Simulation summary

r2SCAN+rVV10 run on film of P4/nmm BiOCl(001) on Pnma CaZrO3(010) finished: work of separation (WoS) = 0.614 J/m^2, shortest distance across the interface = 2.80 angstrom, interface dipole potential step ΔV = -0.453 eV
MS2 run on rock salt rubidium iodide in No. 225 finished: elastic constant C33 = 26.6 GPa, elastic constant C44 = 3.0 GPa, elastic constant C66 = 3.0 GPa; vs experiment: C44 = 2.81 GPa (rock salt, single crystal)